- Si0.90625Ge0.03125Sn0.0625–SiGe (Ge content 71.875%) heterointerface, coherently strained to (001)-oriented Si: HSE06 + spin-orbit coupling electron barrier from the first layer into the second 0.275 eV, hole barrier from the first layer into the second -0.474 eV, computed first layer's gap 0.829 eV, computed second layer's gap 0.630 eV
- Ra2YbBiO6 (Fm-3m): DFT (r2SCAN) volume 16.1 Å³ per atom